1. Eu3S2F4 (space group I4/mmm): r²SCAN cell volume 307.6 Å³, number of atoms in the cell 18, volume per atom 17.09 Å³
2. C49 zirconium disilicide: rev-vdW-DF2 volume of the unit cell 200.6 Å³, number of atoms in the cell 12